{"formula": "AlSe", "sg": "R3m, no. 160", "xc": "HSE06+D3", "net magnetic moment [μB per formula unit]": 0.00}
{"formula": "Rb3PuCl6", "sg": "P21/c, no. 14", "xc": "r2SCAN+U", "total magnetic moment per formula unit [μB]": 5.0}